Simulation summary

We ran r²SCAN on Zn₂GaTaN₄ (space group Pbca) and found that its formation energy is -0.65 eV/atom.

When Au6InO8 (space group Fm-3m) is calculated with MACE-MPA-0 (machine-learned potential), the longitudinal speed of sound in a polycrystal is 3.614 km/s, the transverse speed of sound in a polycrystal is 1.075 km/s and the elastic Debye temperature is 141.9 K.